Simulation summary

copper(I) thiocyanate (space group P6_3mc), Si_N center, in equilibrium with the phases into which the crystal would decompose by r2SCAN with HSE06 band edges -> formation energy (charge +1, Fermi level at VBM) 5.74 eV, formation energy (charge 0, Fermi level at VBM) 6.20 eV, formation energy (charge -1, Fermi level at VBM) 7.71 eV
AgFe2Sc8 (space group Imm2) by DFT-r2SCAN -> bulk modulus B 66 GPa
Ca2Pt4AuSi3 (space group P-4m2) by DFT-r2SCAN -> electric field gradient V_zz at Ca 1.75 ×10²¹ V/m², Ca-site field-gradient asymmetry parameter 0.02, absolute value of the nuclear quadrupole coupling constant of calcium 1.73 MHz, highest-frequency Ca NQR line 0.370 MHz
MgAu5Ga (space group P4/mmm) by DFT-r2SCAN -> ω_p 7.77 eV, v_F,rms 12.1 ×10⁵ m/s, product of electrical resistivity ρ and carrier mean free path λ 10.3 ×10⁻¹⁶ Ω m², ħω_p,min 7.75 eV, plasma frequency along the direction where it is highest 7.82 eV, resistivity–mean free path product along the best axis 10.2 ×10⁻¹⁶ Ω m²
Ba2H3NO6(10-11) slab (space group P-62m), terminated by half a plane of OH, with Ba beneath, from the bulk band edges by DFT-HSE06 -> CBM depth below vacuum 1.4 eV
Sc2CoPtC (space group P4/mmm) by DFT-r2SCAN -> Sc 3d PDOS at E_F (states/eV/Sc atom) 0.36, Co 3d PDOS at E_F (states/eV/Co atom) 0.63, Pt 5d PDOS at E_F (states/eV/Pt atom) 0.22, C 2p PDOS at E_F (states/eV/C atom) 0.23
Br6CrKV (space group P-31c) by r2SCAN+U+rVV10 shifted to the HSE06 gap -> theoretical absorption threshold measured from the band-gap energy 0.02 eV, threshold energy for direct absorption of 10 per micrometer 1.96 eV, linear absorption coefficient (direct transitions, 589 nm) 15 per μm, η_max of an ideal 0.5 μm thick solar cell (direct transitions only) 12.6 %
ClO3SeSm (space group Pnma), C_O center, site 4c at 0.25 0.25 0.81 by r2SCAN with HSE06 band edges (remark: further charges may be stable) -> number of unpaired electrons (q = +3) 1, number of unpaired electrons (q = +2) 0.00, number of unpaired electrons (q = +1) 1, number of unpaired electrons (q = 0) 0.00
MgO10P2Ti2 (space group P2_1/c), Nb_Ti center by r2SCAN with HSE06 band edges (remark: further charges may be stable) -> number of unpaired electrons (q = +1) 0.00, number of unpaired electrons (q = 0) 1
BrClI4 (space group P1) by HSE06+D3(BJ) -> theoretical bandgap energy 2.4 eV
hexagonal rhenium diboride (space group P6_3/mmc) by DFT-r2SCAN -> formation energy from the elements -0.5 eV per atom
GaGeTe3 (space group Cmc2_1) by r2SCAN+rVV10 -> mean atoms-in-molecules (AIM) basin volume for Ga 17.9 Å³, mean atoms-in-molecules (AIM) basin volume for Ge 18.4 Å³, mean atoms-in-molecules (AIM) basin volume for Te 37.3 Å³
amorphous In20Ge21P12Se47 (at.%) by r2SCAN+rVV10 (remark: a learned potential made the glass; this method failed its lab check; its conductivities tend to be low) -> thermal conductivity (Allen-Feldman, 600 K) 0.210 W/mK
Gd2O6W (space group P2/c) by DFT-r2SCAN -> elastic constant C11 238 GPa, elastic constant C12 104 GPa, elastic constant C13 108 GPa, elastic constant C22 293 GPa, elastic constant C23 115 GPa, elastic constant C33 251 GPa
AlBaGaO4 (space group C2) by DFT-HSE06 -> theoretical minimum direct energy gap 5.35 eV, bandgap calculated with spin–orbit coupling (SOC) 5.35 eV
BaBi4Mg5 (space group P-3m1), La_Ba center, in the growth that favours it most by r2SCAN+rVV10 with HSE06 band edges -> formation energy for E_F in the middle of the band gap -0.28 eV